{"formula": "Mg₃Cu₈In", "sg": "R3m, No. 160", "xc": "r2SCAN", "unscreened free-carrier plasma energy ħω_p [eV]": 6.24, "smallest principal Drude plasma energy ħω_p [eV]": 6.00, "first (lowest) plasmon energy [eV]": 11.76, "plasmonic quality factor −ε_1/ε_2 at 633 nm": 0.84, "total solar absorptance of an opaque surface [%]": 22, "fraction of daylight transmitted by a 10-nm-thick film [%]": 32}